DFT results

crystal; space group; functional; energy above hull [meV/atom]; cohesive energy [eV/atom]; states at Fermi level [per eV per atom]; unenhanced Sommerfeld coefficient [mJ/(mol K²)]; density [g/cm³]
monoclinic NiY4SeS2; P2/m, #10; DFT-r2SCAN; 60; 5.40; 0.53; 10.08; 5.21